Computed values

As measured, NaLiSi2O5·2H2O (C2/c) has a density of 2.24 g/cm³ (silinaite). We ran r2SCAN on silinaite (NaLiSi2O5·2H2O) and found that its energy above hull is 0.0 meV/atom, its cohesive energy is 4.84 eV/atom and its density is 2.26 g/cm³.
We ran r2SCAN on Cu2MgF8 in P21/c and found that its energy above hull is 103 meV/atom, its cohesive energy is 3.66 eV/atom and its density is 3.85 g/cm³.
We ran r2SCAN on KEu(SeO3)2 in C2/c and found that its energy above hull is 0.0 meV/atom, its cohesive energy is 4.25 eV/atom and its density is 4.55 g/cm³.
When BaV2F6 in P-31m is calculated with r2SCAN+U, the energy above hull is 27 meV/atom and the density is 4.01 g/cm³.
We ran r2SCAN+rVV10 on Rb2HgCdCl6 in I4/m and found that its energy above hull is 24 meV/atom, its cohesive energy is 2.79 eV/atom, its density is 4.17 g/cm³ and its formation energy with spin-orbit coupling is -1.623 eV/atom.
We ran r2SCAN+rVV10 on C7H7N2O8Pr in P-1 (remark: 4f levels left out) and found that its energy above hull is 147 meV/atom and its density is 2.55 g/cm³.
We ran r2SCAN+rVV10 on CuMg2Cl6 in C2/m and found that its energy above hull is 29 meV/atom, its cohesive energy is 3.46 eV/atom and its density is 2.79 g/cm³.
Experiment gives CsMnCrF6 (cubic, Fd-3m) a density of 4.086 g/cm³ (X-ray density). When CsMnCrF6 in P312 is calculated with r2SCAN+U, the energy above hull is 38 meV/atom and the density is 3.52 g/cm³.
We ran r2SCAN+rVV10 on ScPaCl6 in C2/m and found that its energy above hull is 66 meV/atom, its cohesive energy is 4.65 eV/atom, its density is 3.71 g/cm³ and its formation energy with spin-orbit coupling is -2.277 eV/atom.
We ran r2SCAN on Sr2EuCu2NbO8 in I4/mcm and found that its energy above hull is 0.0 meV/atom, its cohesive energy is 5.56 eV/atom and its density is 6.45 g/cm³.
When RaPu(PO4)2 in C2/c is calculated with r2SCAN, the energy above hull is 0.0 meV/atom, the cohesive energy is 5.88 eV/atom, the density is 6.81 g/cm³ and the formation energy with spin-orbit coupling is -3.039 eV/atom.
When Tl3Pm2ErTe6 in C2/m is calculated with r2SCAN+rVV10 (remark: 4f levels left out), the energy above hull is 2 meV/atom, the density is 7.30 g/cm³ and the formation energy with spin-orbit coupling is -1.202 eV/atom.
We ran r2SCAN on La2Al2GeS8 in Cmc21 and found that its energy above hull is 0.0 meV/atom, its cohesive energy is 4.85 eV/atom and its density is 3.70 g/cm³.
When GeRuSe in Pmn21 is calculated with r2SCAN, the energy above hull is 34 meV/atom, the cohesive energy is 4.60 eV/atom and the density is 8.07 g/cm³.
When C14H10Br2N2 in P21/c is calculated with r2SCAN+rVV10, the energy above hull is 359 meV/atom, the cohesive energy is 5.06 eV/atom and the density is 1.99 g/cm³.
We ran r2SCAN+U on TlPbUCl6 in P-31c and found that its energy above hull is 54 meV/atom and its density is 4.51 g/cm³.
When LaCuF6 in R-3m is calculated with r2SCAN, the energy above hull is 33 meV/atom, the cohesive energy is 4.69 eV/atom and the density is 5.49 g/cm³.
When Sr3Ca5Te8 in R-3m is calculated with r2SCAN+rVV10, the energy above hull is 9 meV/atom, the cohesive energy is 4.27 eV/atom, the density is 4.55 g/cm³ and the formation energy with spin-orbit coupling is -1.952 eV/atom.
We ran r2SCAN+U on Li2FeO3 in C2/m and found that its energy above hull is 1 meV/atom and its density is 3.80 g/cm³.
When Cs3Pb2US6 in C2/m is calculated with r2SCAN+rVV10, the energy above hull is 0.0 meV/atom, the cohesive energy is 4.10 eV/atom, the density is 5.61 g/cm³ and the formation energy with spin-orbit coupling is -1.313 eV/atom.
We ran r2SCAN+rVV10 on Fr2LiCmBr6 in Fm-3m and found that its energy above hull is 0.0 meV/atom, its density is 5.71 g/cm³, its net moment is 7 μB per formula unit and its formation energy with spin-orbit coupling is -2.016 eV/atom.
We ran r2SCAN+rVV10 on KLiB2Br8 in R-3 and found that its energy above hull is 17 meV/atom, its cohesive energy is 3.24 eV/atom and its density is 3.77 g/cm³.
We ran r2SCAN+U on Cs2NiH4F10 in P21/c and found that its energy above hull is 0.0 meV/atom and its density is 3.55 g/cm³.
We ran r2SCAN+rVV10 on K3TlTe2 in Ibam and found that its energy above hull is 36 meV/atom, its cohesive energy is 2.64 eV/atom, its density is 4.09 g/cm³ and its formation energy with spin-orbit coupling is -0.940 eV/atom.